Simulation summary

ZnPS3/phosphorene heterobilayer / HSE06 with r²SCAN's spin-orbit shift / computed Eg(phosphorene) 1.554 eV / computed Eg(ZnPS3) 3.430 eV
LaOCl/ZrSe2 heterobilayer / HSE06 with r²SCAN's spin-orbit shift / computed Eg(ZrSe2) 1.08 eV / computed Eg(LaOCl) 5.90 eV